DFT results

MoAlSi in Fdd2, orthorhombic; HSE06 hybrid DFT; volume of the conventional unit cell: 337.5 Å³; number of formula units Z: 8
Bi2ZnV2O9 in Cmc2_1, orthorhombic; r2SCAN+rVV10; volume of the conventional unit cell: 707.3 Å³; number of atoms in the cell: 56; volume per atom: 12.63 Å³